DFT results

amorphous Zn55Si19In17W9 oxide was studied in DFT (r2SCAN) (remark: a learned potential made the glass), where its ε(0) equals 12.904.
Within DFT (r2SCAN), amorphous N31H26Si23C20 at 2.621 g/cm³ (remark: a learned potential made the glass) is found to have an ε(0) of 7.331.
Within DFT (r2SCAN), Si₀.₅N₀.₅:H glass (8 at.% H, ρ = 2.984 g/cm³) (remark: a learned potential made the glass) is found to have an ε(0) of 9.94.
SiAlON glass (35.4 at.% Si, 2.3 at.% Al, 38.7 at.% O and 23.7 at.% N) was studied in DFT (r2SCAN) (remark: a learned potential made the glass), where its ε(0) equals 5.357.
Within DFT (r2SCAN), Se-Sb-As-Te glass (31 at.% Sb, 26 at.% As and 11 at.% Te, balance Se) (remark: a learned potential made the glass) is found to have an ε(0) of 27.945.